Calculated properties

compound	symmetry	case	functional	remark	formation energy for EF in the middle of the band gap [eV]
In2CuPS2	#119	copper vacancy, in the growth limit that most favours this defect	r²SCAN with HSE06 band edges	-	0.78
CaBr2·6H2O	#150	thulium atom occupying a calcium lattice site, in the growth limit that most favours this defect	r²SCAN+rVV10 with HSE06 band edges	-	1.65
Janus SnSeS	#156	aluminum atom occupying a tin lattice site, in the growth limit that most favours this defect	r²SCAN+rVV10 with HSE06 band edges	-	0.91
La3AlO6	Cmc21	Al on La's site, site 8b at 0.19 0.39 0.04, in the growth that favours it most	r²SCAN with HSE06 band edges	-	2.61
Ag10Si3S11	#2	silver vacancy, Wyckoff 2i, x = 0.39, y = 0.97, z = 0.3, growth conditions giving the defect its lowest formation energy	r²SCAN with HSE06 band edges	-	-0.19
MgSeO3	#62	oxygen vacancy, Wyckoff position 8d at (0.18, 0.08, 0.36), chemical potential limit that minimizes the defect formation energy	r²SCAN with HSE06 band edges	further charges may be stable	1.81
2H-MoS2	#194	zirconium atom occupying a molybdenum lattice site, in the growth limit that most favours this defect	r²SCAN+rVV10 with HSE06 band edges	-	1.26
Cd2SiAs4	#62	selenium atom occupying an arsenic lattice site, 4c site (0.1, 0.25, 0.96), most favorable growth conditions for this defect	r²SCAN with HSE06 band edges	further charges may be stable	0.96
Al3LiCs2F12	#166	lithium self-interstitial, in the growth limit that most favours this defect	r²SCAN with HSE06 band edges	further charges may be stable	-0.99
hexagonal InGaO3	P63/mmc	Mg on Ga's site, in the growth that favours it most	r²SCAN with HSE06 band edges	-	1.44
antifluorite Ca2Ge	-	magnesium atom occupying a calcium lattice site, in the growth limit that most favours this defect	r²SCAN with HSE06 band edges	-	0.49
BiIr2Ti2As	#6	bismuth vacancy, 1a site at x = 0.49, y = 0, z = 0.01, growth conditions giving the lowest defect formation energy	r²SCAN with HSE06 band edges	-	3.81
HgMg3Te4	#215	magnesium vacancy, in the growth limit that most favours this defect	r²SCAN+rVV10 with HSE06 band edges	further charges may be stable	1.65
orthorhombic SiAs2	-	hydrogen interstitial, in the growth limit that most favours this defect	r²SCAN+rVV10 with HSE06 band edges	-	1.68
WSrBa2O6	#148	nitrogen atom occupying an oxygen lattice site, in the growth limit that most favours this defect	r²SCAN with HSE06 band edges	-	1.78
BaB2Se4	#9	lanthanum atom occupying a barium lattice site, in the growth limit that most favours this defect	r²SCAN+rVV10 with HSE06 band edges	further charges may be stable	1.46